GGA-PBEsol gives HfZrSi2O8 (space group I-4m2) a unit-cell volume of 260.1 Å³ and a number of formula units Z of 2.
GGA-PBE gives TiIn2 (space group I4/mmm) a unit-cell volume of 130.3 Å³ and a number of formula units Z of 2.
r²SCAN+rVV10 predicts that LiTlBr4 (space group I-4) has a unit-cell volume (12 atoms) of 376.2 Å³.
BEEF-vdW predicts that SrI2 (space group R-3m) has a unit-cell volume (hexagonal axes) of 910.4 Å³, a number of formula units Z of 6 and a volume per atom of 50.58 Å³.